{"formula": "bcc chromium(110) grown on half-Heusler niobium iron antimonide (110)", "xc": "r2SCAN+rVV10", "remark": "this method failed a lab check: work of separation", "interfacial work of separation [J m-2]": 4.48}
{"formula": "Al3FeSc3Si2", "sg": "P-62m, hexagonal", "xc": "DFT-r2SCAN", "ρλ along the worst axis [×10⁻¹⁶ Ω m²]": 129}